DFT results

FePb$_2$Sb [P4/nmm, tetragonal]
functional: r2SCAN+rVV10
cell volume V (72 atoms): 1901 Å³

SrAl$_2$Si$_2$ [P$\bar{3}$m1, trigonal]
functional: r2SCAN
cell volume V (5 atoms): 113.1 Å³

TlSr2MnO5 [P4/mmm]
functional: r2SCAN+U
cell volume V (9 atoms): 123.8 Å³

InGaPSb [Pmm2]
functional: r2SCAN
cell volume V: 216.9 Å³
number of formula units Z: 2
volume per atom: 27.11 Å³

Ba$_2$ZrTiS$_6$ [I4/m, tetragonal]
functional: r2SCAN+rVV10
cell volume V: 468.4 Å³
number of formula units Z: 2

As [Pm$\bar{3}$m, cubic]
functional: PBE
cell volume V: 20.47 Å³
number of atoms in the cell: 1

In$_2$GaAlP$_4$ [Amm2, orthorhombic]
functional: r2SCAN
cell volume V: 366.9 Å³
number of formula units Z: 2

HfAl$_2$Ge [I4/mmm, tetragonal]
functional: r2SCAN
cell volume V: 135.1 Å³
number of formula units Z: 2

CsOs$_2$O$_6$ [Fd$\bar{3}$m, cubic]
functional: PBEsol
cell volume V: 1053 Å³
number of formula units Z: 8

LaNi$_2$B$_2$C [I4/mmm, tetragonal]
functional: LDA
cell volume V (12 atoms): 133.5 Å³

EuNi$_3$N$_3$ [C2/c, monoclinic]
functional: r2SCAN
cell volume V (28 atoms): 324.8 Å³

C$_{24}$H$_{18}$CuN$_8$O$_2$ [P$\bar{1}$, triclinic]
functional: r2SCAN+rVV10
cell volume V (53 atoms): 499.8 Å³

MoWO$_6$ [P$\bar{1}$, triclinic]
functional: PBEsol
cell volume V: 215.4 Å³
number of formula units Z: 2

HfPt$_9$Zn$_2$ [P4/mmm, tetragonal]
functional: r2SCAN
cell volume V (12 atoms): 182.4 Å³

SrAt$_2$ [P$\bar{3}$m1, trigonal]
functional: HSE06+D3
cell volume V: 149.9 Å³
number of formula units Z: 1

Na$_5$InSe$_2$S$_2$ [P2$_1$, monoclinic]
functional: PBEsol
cell volume V: 489.5 Å³
number of atoms in the cell: 20

FeSiF6 [P-1, triclinic]
functional: r2SCAN+U
cell volume V: 91.60 Å³
number of formula units Z: 1

TiSiN2O [Cc]
functional: PBEsol
cell volume V (Z = 4): 282.0 Å³
volume per atom: 14.10 Å³

ZrSBr [Pmmn, orthorhombic]
functional: r2SCAN+rVV10
cell volume V: 145.3 Å³
number of atoms in the cell: 6

zinc-blende GaP [F-43m]
functional: TPSS
cell volume V: 164.8 Å³
number of formula units Z: 4
volume per atom: 20.60 Å³

Ti$_4$Ir$_3$ [P6$_3$/m, hexagonal]
functional: PBEsol
cell volume V (14 atoms): 212.5 Å³
volume per atom: 15.18 Å³

Ge$_2$Zn$_3$O$_5$ [Cm, monoclinic]
functional: r2SCAN+rVV10
cell volume V: 259.1 Å³
number of formula units Z: 2
volume per atom: 12.96 Å³

CaMnF$_6$ [P312, trigonal]
functional: MACE-MPA-0 (machine-learned potential)
cell volume V (Z = 1): 116.1 Å³
volume per atom: 14.51 Å³

PdIn$_2$ [I4/mcm, tetragonal]
functional: MACE-MPA-0 (machine-learned potential)
cell volume V (Z = 4): 253.6 Å³